Calculated properties

Boltzmann equation in r²SCAN+U predicts that CuBe2CrO4 (space group P-3m1) (temperature: 300) has a mean relative phonon linewidth at 300 K (BTE, r2SCAN+U) of 0.40 % and a relative contribution of phonon coherences to the lattice thermal conductivity at 300 K (BTE, r2SCAN+U) of 0.25 %.